crystal; symmetry; system; theory; remark; result
Ca2ScAg4Ge3; P-4m2; on the lattice of Ca2ScPd4Ge3; MACE-MPA-0 (machine-learned potential); -; "modulus of rigidity (Hill average) 20.03 GPa; Hill-averaged Young's modulus 56.24 GPa; elastic stiffness c11 117.9 GPa; elastic stiffness c12 68.78 GPa; elastic stiffness c13 95.14 GPa; elastic stiffness c33 155.9 GPa"
alpha-yttrium fluorosulfide; -; -; PET-OMAD-S+D3(BJ) (machine-learned potential); -; "modulus of rigidity (Hill average) 65.81 GPa; Hill-averaged Young's modulus 166.5 GPa; elastic stiffness c11 194.9 GPa; elastic stiffness c12 76.65 GPa; elastic stiffness c13 80.99 GPa; elastic stiffness c33 194.0 GPa"
As3GeHg2PSi; P1, triclinic; -; PET-OMat-S (machine-learned potential); -; "modulus of rigidity (Hill average) 28.89 GPa; Hill-averaged Young's modulus 74.11 GPa; ν (Hill average) 0.283; aggregate compressional wave velocity VP 3.889 km/s; polycrystalline shear wave velocity 2.140 km/s; θD^el 243.1 K"
FePtO3; R-3; -; CHGNet 0.3.0 (machine-learned potential); not the ground state; "modulus of rigidity (Hill average) 49.36 GPa; Hill-averaged Young's modulus 134.3 GPa; ν (Hill average) 0.360; aggregate compressional wave velocity VP 5.085 km/s; polycrystalline shear wave velocity 2.375 km/s; θD^el 354.3 K"
AsMg2P2SbSi2; P1, triclinic; -; MACE-MPA-0+D3(BJ) (machine-learned potential); -; "modulus of rigidity (Hill average) 23.10 GPa; Hill-averaged Young's modulus 62.79 GPa; frequency of the highest optical mode at Γ in the computed cell 456.4 cm^-1; excess enthalpy over a mechanical mixture of Cc MgSiPAs and Cc MgSiPSb 7.353 meV atom⁻¹; ν (Hill average) 0.359; aggregate compressional wave velocity VP 5.658 km/s"
Ti4FeNi3; P4/mmm; -; EAM (force field); -; "modulus of rigidity (Hill average) 46.37 GPa; Hill-averaged Young's modulus 124.6 GPa; elastic stiffness c11 153.1 GPa; elastic stiffness c12 121.8 GPa; elastic stiffness c13 122.1 GPa; elastic stiffness c33 152.9 GPa"
GeSi2Sn; P-4m2, tetragonal; (3+3) SL; PBEsol; -; "modulus of rigidity (Hill average) 43.05 GPa; Hill-averaged Young's modulus 107.0 GPa; ν (Hill average) 0.243; estimated Vickers hardness (empirical correlation) 6.500 GPa; aggregate compressional wave velocity VP 5.439 km/s; polycrystalline shear wave velocity 3.171 km/s"
H6LiNa2Rh; P-3m1, trigonal; -; PBEsol; -; "modulus of rigidity (Hill average) 14.10 GPa; Hill-averaged Young's modulus 34.26 GPa; elastic stiffness c11 51.57 GPa; elastic stiffness c12 10.48 GPa; elastic stiffness c13 -2.94 GPa"